Calculated properties

- La5AuSn3 (P63/mcm): DFT (r2SCAN) g(E_F) 0.62 per eV per atom
- ZnGa2SnN4 (Cmc21), N vacancy: a hydrogen-like model (on r2SCAN's band mass) (remark: a hydrogen-like estimate) donor level below the CBM (DD-RSH-CAM) 0.02 eV
- CsLi2RbSe2 (P4mm): DFT (r2SCAN) low-frequency dielectric constant 8.4
- MnNbTa2 (P4/mmm): DFT (r2SCAN) volume 16.1 A^3/atom
- As5Y6 (C2/m): Meep, on r2SCAN dense-line contrast of the mask 95.2 %, mask-induced best-focus difference between two pitches 6.7 nm
- Cl6CsIn2Ti (C2/m): hybrid DFT (HSE06) computed energy gap 2.61 eV
- Ba2LaCr2TaO8 (P4/mmm): r2SCAN+U ΔE_f -3.06 eV atom⁻¹
- FeGa7Pd2 (I4/mmm), (110) face: DFT (r2SCAN) surface energy 0.98 J/m²
- Ba2CdPSb (P21/m): r2SCAN+rVV10 shifted to the HSE06 gap computed offset of the absorption onset above the band gap 0.47 eV, energy at which direct absorption first reaches 10 per micrometre 1.83 eV, 589 nm absorption coefficient due to k-conserving transitions 21 per μm, ideal solar conversion efficiency of a 0.5 micron thick PV cell without phonon-assisted absorption 21.0 %
- COS (R3m), at 2 GPa: MACE-MPA-0+D3(BJ) (machine-learned potential) volume 19.6 A^3/atom
- amorphous Hf54Si24Sr11Zr11 oxide: r2SCAN+rVV10 (remark: a learned potential made the glass) minimum thermal conductivity κ_min at room temperature from the Cahill model 0.89 W/(m·K), high-temperature limit of the Cahill-Pohl minimum thermal conductivity 0.98 W/(m·K), longitudinal sound speed c_L 4.75 km/s, v_T 2.54 km/s
- Ca3Hf2O9Pb (P-3m1): DFT-PBEsol ΔE_f -2.69 eV atom⁻¹
- ScPd6In (P4/mmm): DFT (r2SCAN) absorption cross section per unit volume of a small sphere in water from 400 to 700 nm 12 μm²/μm³, absorption cross section per unit volume of a small sphere in water from 700 to 1350 nm 5.2 μm²/μm³
- B2Cd2O5 (P-1), Be_B, site 2i at 0.32 0.87 0.18: r2SCAN with HSE06 band edges free-to-bound emission linewidth at room temperature (electron capture in charge state 0) 0.69 eV
- AsBiGa2 (I-42d), (110) face, 10.6 Å film: DFT (r2SCAN) average nearest-neighbour interatomic distance 2.520 Å, distance between the top and bottom atomic planes of the slab 9.142 Å, shortest interatomic distance 2.417 Å
- Ce3N6Ta2 (I4/mmm): DFT (r2SCAN) volume 14.6 A^3/atom
- ferroelectric orthorhombic HfO2, Zr_Hf: r2SCAN with HSE06 band edges (remark: further charges may be stable) free-to-bound emission linewidth at room temperature (hole capture in charge state -4) 0.55 eV
- Rb2TlNpF8 (I-4m2): r2SCAN+U computed energy gap 1.25 eV
- As2Ni3Se2 (C2/m): DFT (r2SCAN) unscreened Drude ħω_p 4.29 eV, lowest unscreened intraband plasma energy over electric-field directions 3.26 eV, lowest plasmon energy 20.53 eV, LSPR quality factor −ε′/ε″ (λ = 633 nm) 0.37, total solar absorptance of an opaque surface 36 %, visible transmittance T_vis at a film thickness of 10 nm 24 %
- Ge2Ti2V (P4/mbm): SevenNet-0 (machine-learned potential) minimum optical phonon frequency ω_min at the Γ point (imaginary modes negative) 74.33 1/cm
- DyS2Tl (R-3m), conduction electrons: r2SCAN+SOC thermopower S with 1e+18 carriers/cm³ at 600 K -705 μV/K, thermopower S with 1e+19 carriers/cm³ at 600 K -507 μV/K, thermopower S with 1e+20 carriers/cm³ at 600 K -310 μV/K, thermopower S with 1e+21 carriers/cm³ at 600 K -131 μV/K
- Al2InSi3C3N3 (P31m): MACE-MPA-0+D3(BJ) (machine-learned potential) bulk modulus 192 GPa
- Ga3InSb4 (Pmm2): DFT-PBEsol ΔE_f -0.10 eV atom⁻¹
- GaN–a-TiZnO3 interface: dielectric-dependent PBE0 (remark: a learned potential made the glass) computed insulator bandgap E_g 4.879 eV